DFT results

* monoclinic Nb11ReB12 in Pm, #6: DFT-r2SCAN magnetic moment per formula unit 0.00 μB
* CaFe3Ge2 in P63/mmc: DFT-r2SCAN net magnetisation per formula unit 6.99 Bohr magnetons
* RbTi2Cl8 in P-1: r2SCAN+U+rVV10 net magnetic moment 1.00 μB per formula unit
* tetragonal KCu2Se2 in I4/mmm, #139: r2SCAN+rVV10 total magnetic moment 0.00 μB per formula unit
* triclinic Cs12Pb11CuBr24Cl12 in P-1, #2: HSEsol (remark: the magnetic order is undecided) net moment 1.00 μB/formula unit
* NaBi3S2 in P-3m1: DFT-r2SCAN net moment 0.00 μB/formula unit
* trigonal Co4Ni7Cu in P-3m1, #164: DFT-r2SCAN total spin moment 12.34 μB per formula unit
* cubic NaBi3S4 in Pm-3m, #221: r2SCAN+rVV10 net moment per formula unit 0.00 μB
* tetragonal Fe4Co3 in I4/mmm, #139: optPBE-vdW net magnetic moment 15.79 μB/formula unit
* Ti2Co3RhIn2 in P-4m2: DFT-r2SCAN total magnetic moment 0.00 μB/formula unit
* tetragonal Cs3AuI2 in P4/mmm, #123: r2SCAN+rVV10 total spin moment 0.00 μB per formula unit
* trigonal HgMn3Se3Te in P3m1, #156: AM05 (remark: not the ground state) magnetic moment per formula unit 14.99 μB
* orthorhombic BaSrScAlTe5 in Cmc2_1, #36: DFT-r2SCAN net magnetisation per formula unit 0.00 Bohr magnetons
* trigonal TiWS3Te in P3m1, #156: PBE+D3(BJ) total spin moment 0.40 μB/formula unit
* monoclinic TlCdMnCl5 in C2/c, #15: r2SCAN+U+rVV10 net magnetic moment 0.00 μB/formula unit
* triclinic VNICl3 in P-1, #2: r2SCAN+rVV10 magnetic moment 0.00 μB per formula unit
* L21 ErAu2In: DFT-r2SCAN (remark: other calculations of this phase find no net moment) total magnetic moment per formula unit 2.94 μB
* cubic Ba2NiRhO6 in Fm-3m, #225: DFT-PBE total magnetic moment per formula unit 5.0 μB
* rhombohedral BaSnF6 in R-3, #148: DFT-PBE total magnetization 0.00 μB per formula unit
* cubic Yb2Fe2O7 in Fd-3m, #227: r2SCAN+U magnetic moment 6.00 μB per formula unit
* monoclinic WHf5Cr2N8 in Cm, #8: DFT-HSE06 (remark: not the ground state) net magnetic moment 5.59 μB per formula unit
* triclinic CuTeCl in P1, #1: DFT-r2SCAN net moment 0.00 μB/formula unit
* triclinic FeThI5Br in P-1, #2: r2SCAN+U magnetic moment per formula unit 0.00 μB
* trigonal HfWVTe6 in P3m1, #156: DFT-HSE06 (remark: another spin order may be lower) net magnetic moment 1.25 μB/formula unit
* monoclinic Ag5CuPt2O8 in C2/m, #12: r2SCANh total spin moment per formula unit 0.00 μB
* trigonal Li2YBi2 in P-3m1, #164: r2SCAN+rVV10 magnetic moment 0.00 μB/formula unit
* monoclinic AlPON2 in C2/c, #15: DFT-r2SCAN net magnetisation per formula unit 0.00 Bohr magnetons
* orthorhombic AgNiCoO4 in Pnma, #62: DFT-r2SCAN magnetic moment 0.00 μB per formula unit
* monoclinic Mg30HgZnSe31 in Pm, #6: r2SCAN+rVV10 magnetic moment 0.00 μB/formula unit
* rhombohedral Ba2HfIrO6 in R-3m, #166: DFT-r2SCAN net moment per formula unit 0.00 μB
* NiAg6Al2 in I4/mmm: DFT-r2SCAN magnetic moment 0.00 μB per formula unit
* rhombohedral TiV3O6 in R3, #146: DFT-PBE (remark: other calculations of this phase find no net moment) magnetic moment 1.28 μB/formula unit